First-principles data

At the PET-OMAD-S (machine-learned potential) level, NaCl-type gallium(III) phosphide shows a volume of the unit cell (Z = 4) of 131.8 Å³. At the r2SCAN+U level, BaMn2CmO5 (space group P4/mmm) shows a volume of the unit cell of 121.3 Å³ and a number of atoms in the cell of 9. According to r2SCAN+rVV10, PbBi2CuO5 (space group P-4) has a volume of the unit cell of 269.8 Å³ and a number of formula units Z of 2. At the r2SCAN meta-GGA level, Ru3Ir7 (space group C2/m) shows a volume of the unit cell (20 atoms) of 279.6 Å³. According to r2SCAN meta-GGA, AgCd2GaS4 (space group Pmn21) has a volume of the unit cell of 375.5 Å³ and a number of formula units Z of 2. According to r2SCAN meta-GGA, CdSnPAs (space group R3m) has a volume of the unit cell (hexagonal axes) of 325.9 Å³ and a number of formula units Z of 3. At the r2SCAN meta-GGA level, FeCo5Ir6 (space group P2/m) shows a volume of the unit cell (Z = 1) of 153.1 Å³. According to r2SCAN+SOC, BaNi2Cu3 (space group P6/mmm) has a volume of the unit cell (6 atoms) of 93.54 Å³.